r2SCAN meta-GGA gives LaNiSi (I41md) a field gradient Vzz (La) of -5.79 ×10²¹ V/m², a field gradient's asymmetry (La) of 0.88, a quadrupole coupling size (La) of 28.8 MHz, a highest NQR line (La) of 5.67 MHz, a field gradient Vzz (Ni) of 6.25 ×10²¹ V/m² and a field gradient's asymmetry (Ni) of 0.27. r2SCAN meta-GGA gives intermetallic CaPdAgZn (R3m, No. 160) a field gradient Vzz (Ca) of -2.43 ×10²¹ V/m², a field gradient's asymmetry (Ca) of 0.00, a quadrupole coupling size (Ca) of 2.40 MHz, a highest NQR line (Ca) of 0.514 MHz, a field gradient Vzz (Pd) of 7.03 ×10²¹ V/m² and a field gradient's asymmetry (Pd) of 0.00. r2SCAN meta-GGA predicts that intermetallic Pd₃Ga₂Al₈ (Cmmm, No. 65) has a field gradient Vzz (Ga) of 0.83 ×10²¹ V/m², a field gradient's asymmetry (Ga) of 0.29, a quadrupole coupling size (Ga) of 3.45 MHz and a highest NQR line (Ga) of 1.75 MHz. r2SCAN meta-GGA gives silver bismuth oxide (AgBiO₂) (P6₃/mmc, No. 194) a field gradient Vzz (O) of 3.88 ×10²¹ V/m², a field gradient's asymmetry (O) of 0.00, a quadrupole coupling size (O) of 2.40 MHz and a highest NQR line (O) of 0.721 MHz. r2SCAN+rVV10 gives AgAl₅Po₈ (C2, No. 5) a field gradient Vzz (Ag) of 1.26 ×10²¹ V/m² and a field gradient's asymmetry (Ag) of 0.46. r2SCAN+rVV10 gives Sr₄PS₂ (Cmcm, No. 63) a field gradient Vzz (P) of 3.94 ×10²¹ V/m², a field gradient's asymmetry (P) of 1, a field gradient Vzz (S) of -0.30 ×10²¹ V/m², a field gradient's asymmetry (S) of 0.00, a quadrupole coupling size (S) of 0.498 MHz and a highest NQR line (S) of 0.249 MHz. r2SCAN+rVV10 predicts that C₁₀H₆Br₄Cl₂CoN₂ (P4̄b2, No. 117) has a field gradient Vzz (Cl) of -8.20 ×10²¹ V/m², a field gradient's asymmetry (Cl) of 0.65, a quadrupole coupling size (Cl) of 16.2 MHz and a highest NQR line (Cl) of 8.65 MHz. r2SCAN meta-GGA gives intermetallic EuPtSn (Pnma, No. 62) a field gradient Vzz (Eu) of 6.24 ×10²¹ V/m², a field gradient's asymmetry (Eu) of 0.27, a quadrupole coupling size (Eu) of 136 MHz, a highest NQR line (Eu) of 40.3 MHz, a field gradient Vzz (Sn) of 10.1 ×10²¹ V/m² and a field gradient's asymmetry (Sn) of 0.42. r2SCAN meta-GGA predicts that intermetallic Y₈MgAg₂ (C2/m, No. 12) has a field gradient Vzz (Mg) of 0.14 ×10²¹ V/m², a field gradient's asymmetry (Mg) of 0.52, a quadrupole coupling size (Mg) of 0.675 MHz, a highest NQR line (Mg) of 0.193 MHz, a field gradient Vzz (Ag) of -9.51 ×10²¹ V/m² and a field gradient's asymmetry (Ag) of 0.33. r2SCAN meta-GGA gives NaSrNb₂O₆F (I4̄m2, No. 119) a field gradient Vzz (F) of 3.22 ×10²¹ V/m² and a field gradient's asymmetry (F) of 0.00. r2SCAN meta-GGA predicts that intermetallic MoRhPt₄ (C2/m, No. 12) has a field gradient Vzz (Mo) of 2.89 ×10²¹ V/m², a quadrupole coupling size (Mo) of 1.54 MHz, a highest NQR line (Mo) of 0.459 MHz, a field gradient Vzz (Rh) of 2.26 ×10²¹ V/m² and a field gradient's asymmetry (Rh) of 0.66. r2SCAN meta-GGA predicts that β-TiFeH (Pmma, No. 51) has a field gradient Vzz (H) of 0.94 ×10²¹ V/m², a field gradient's asymmetry (H) of 0.14, a quadrupole coupling size (H) of 0.065 MHz and a highest NQR line (H) of 0.051 MHz. r2SCAN meta-GGA predicts that intermetallic AgAuZn₂ (Cm, No. 8) has a field gradient Vzz (Ag) of -2.05 ×10²¹ V/m² and a field gradient's asymmetry (Ag) of 0.14. r2SCAN meta-GGA predicts that intermetallic Fe₂Ga (Pnma, No. 62) has a field gradient Vzz (Ga) of -3.01 ×10²¹ V/m², a field gradient's asymmetry (Ga) of 0.75, a quadrupole coupling size (Ga) of 12.5 MHz and a highest NQR line (Ga) of 6.78 MHz. r2SCAN meta-GGA predicts that V2ZnAl (P4/mmm) has a field gradient Vzz (V) of -0.20 ×10²¹ V/m², a field gradient's asymmetry (V) of 0.52, a quadrupole coupling size (V) of 0.256 MHz, a highest NQR line (V) of 0.053 MHz, a field gradient Vzz (Zn) of -5.78 ×10²¹ V/m² and a field gradient's asymmetry (Zn) of 0.00. r2SCAN meta-GGA gives zirconium gold indium carbide (Zr₄AuInC₂) (P6̄m2, No. 187) a field gradient Vzz (In) of -28.0 ×10²¹ V/m², a field gradient's asymmetry (In) of 0.00, a quadrupole coupling size (In) of 522 MHz, a highest NQR line (In) of 87.0 MHz and a field gradient's asymmetry (C) of 0.00. r2SCAN meta-GGA predicts that Ba3Sr4Ag4 (Immm) has a field gradient Vzz (Sr) of 1.81 ×10²¹ V/m², a field gradient's asymmetry (Sr) of 0.43, a quadrupole coupling size (Sr) of 13.3 MHz and a highest NQR line (Sr) of 2.19 MHz. r2SCAN meta-GGA gives LaMg12 (I4/mmm) a field gradient Vzz (La) of 1.28 ×10²¹ V/m², a field gradient's asymmetry (La) of 0.00, a quadrupole coupling size (La) of 6.40 MHz and a highest NQR line (La) of 1.37 MHz. r2SCAN meta-GGA predicts that vanadium rhodium germanide (V₅RhGe₂) (P4̄m2, No. 115) has a field gradient Vzz (Rh) of 6.07 ×10²¹ V/m², a field gradient's asymmetry (Rh) of 0.00, a field gradient Vzz (Ge) of -4.03 ×10²¹ V/m², a field gradient's asymmetry (Ge) of 0.66, a quadrupole coupling size (Ge) of 19.1 MHz and a highest NQR line (Ge) of 3.06 MHz. r2SCAN meta-GGA predicts that Ca₅Ge₂P₆ (Pbam, No. 55) has a field gradient Vzz (Ge) of -5.03 ×10²¹ V/m², a field gradient's asymmetry (Ge) of 0.26, a quadrupole coupling size (Ge) of 23.8 MHz and a highest NQR line (Ge) of 3.95 MHz. r2SCAN meta-GGA predicts that barium strontium tantalum oxide (Ba₄SrTa₃O₁₂) (Im3̄m, No. 229) has a field gradient Vzz (Ba) of 3.46 ×10²¹ V/m², a field gradient's asymmetry (Ba) of 0.00, a quadrupole coupling size (Ba) of 19.7 MHz, a highest NQR line (Ba) of 9.87 MHz, a field gradient Vzz (Sr) of 0.00 ×10²¹ V/m² and a field gradient Vzz (Ta) of -71.2 ×10²¹ V/m². r2SCAN meta-GGA gives calcium gold gallium germanide (CaAu₂GaGe) (P4/nmm, No. 129) a field gradient Vzz (Ca) of 0.84 ×10²¹ V/m², a field gradient's asymmetry (Ca) of 0.00, a quadrupole coupling size (Ca) of 0.826 MHz, a highest NQR line (Ca) of 0.177 MHz, a field gradient Vzz (Ga) of -1.93 ×10²¹ V/m² and a field gradient's asymmetry (Ga) of 0.00. r2SCAN meta-GGA gives LiLa(CN₂)₂ (P2₁/m, No. 11) a field gradient Vzz (Li) of 0.138 ×10²¹ V/m², a field gradient's asymmetry (Li) of 0.57, a quadrupole coupling size (Li) of 0.133 MHz, a highest NQR line (Li) of 0.070 MHz, a field gradient Vzz (La) of 12.3 ×10²¹ V/m² and a field gradient's asymmetry (La) of 0.28. r2SCAN meta-GGA predicts that Y3O2(SeO3)2Cl (Pnma) has a field gradient Vzz (Se) of -36.0 ×10²¹ V/m², a field gradient's asymmetry (Se) of 0.14, a field gradient Vzz (Cl) of -2.36 ×10²¹ V/m², a field gradient's asymmetry (Cl) of 0.75, a quadrupole coupling size (Cl) of 4.67 MHz and a highest NQR line (Cl) of 2.55 MHz. r2SCAN meta-GGA gives thallium zirconium fluoride (Tl₂ZrF₆) (P4₂/mnm, No. 136) a field gradient Vzz (Tl) of 5.63 ×10²¹ V/m², a field gradient's asymmetry (Tl) of 0.93, a field gradient Vzz (Zr) of -2.97 ×10²¹ V/m², a field gradient's asymmetry (Zr) of 0.54, a quadrupole coupling size (Zr) of 12.6 MHz and a highest NQR line (Zr) of 3.60 MHz. r2SCAN meta-GGA predicts that Zr4InGeN2 (P-6m2) has a field gradient Vzz (In) of -24.6 ×10²¹ V/m², a field gradient's asymmetry (In) of 0.00, a quadrupole coupling size (In) of 460 MHz, a highest NQR line (In) of 76.6 MHz, a field gradient Vzz (Ge) of -18.1 ×10²¹ V/m² and a field gradient's asymmetry (Ge) of 0.00. r2SCAN meta-GGA gives thallium copper manganese sulfide (TlCuMnS₃) (P2₁/m, No. 11) a field gradient Vzz (Tl) of -5.14 ×10²¹ V/m², a field gradient's asymmetry (Tl) of 0.61, a field gradient Vzz (Cu) of -2.47 ×10²¹ V/m², a field gradient's asymmetry (Cu) of 0.88, a quadrupole coupling size (Cu) of 13.1 MHz and a highest NQR line (Cu) of 7.36 MHz. r2SCAN+rVV10 predicts that indium aluminum telluride (InAlTe₃) (Cc, No. 9) has a field gradient Vzz (In) of -6.86 ×10²¹ V/m², a field gradient's asymmetry (In) of 0.42, a quadrupole coupling size (In) of 128 MHz, a highest NQR line (In) of 21.0 MHz, a field gradient Vzz (Al) of -1.62 ×10²¹ V/m² and a field gradient's asymmetry (Al) of 0.22. r2SCAN meta-GGA gives Li₂PuSbS₄ (P2/m, No. 10) a field gradient Vzz (Sb) of 2.10 ×10²¹ V/m², a field gradient's asymmetry (Sb) of 0.54, a quadrupole coupling size (Sb) of 27.6 MHz and a highest NQR line (Sb) of 7.89 MHz. r2SCAN+rVV10 predicts that AmAtF (P4/nmm) has a field gradient Vzz (At) of -4.05 ×10²¹ V/m², a field gradient's asymmetry (At) of 0.01, a field gradient Vzz (F) of -0.33 ×10²¹ V/m² and a field gradient's asymmetry (F) of 0.10. r2SCAN meta-GGA gives Sc3Zr3FeSb2 (P-62m) a field gradient Vzz (Sc) of -0.83 ×10²¹ V/m², a field gradient's asymmetry (Sc) of 0.35, a quadrupole coupling size (Sc) of 4.42 MHz, a highest NQR line (Sc) of 0.935 MHz, a field gradient Vzz (Zr) of 2.70 ×10²¹ V/m² and a field gradient's asymmetry (Zr) of 0.75. r2SCAN+rVV10 predicts that intermetallic Sr₆IrZn (C2/m, No. 12) has a field gradient Vzz (Zn) of 0.81 ×10²¹ V/m², a field gradient's asymmetry (Zn) of 0.57, a quadrupole coupling size (Zn) of 2.39 MHz and a highest NQR line (Zn) of 0.679 MHz.